Calculated properties

r2SCAN+U and HSE06 run on Li1 O5 V2 (space group Pmn2₁, orthorhombic) finished: electronic dielectric constant = 4.11, ionic part of the relative permittivity = 7.63, index of refraction (n) = 2.03, n_max − n_min = 0.356, sub-bandgap reflectance = 0.115, electronic contribution to the polarizability = 11.5 Å³ per formula unit
evGW0@r2SCAN run on diamond (C) finished: theoretical electronic band gap = 5.76 eV [expt.: band gap = 5.47 eV (diamond, 300 K)]